Calculated properties

formula; symmetry; functional; contrast of the mask's dense lines [%]; mask's difference in best focus between two pitches [nm]
tetragonal Ti3Mn2In; P4/mmm, no. 123; Meep, on r²SCAN; 92.1; 12.5
tetragonal Ca2Bi; I4/mmm, no. 139; Meep, on r²SCAN with the gap of HSE06; 93.5; 11.7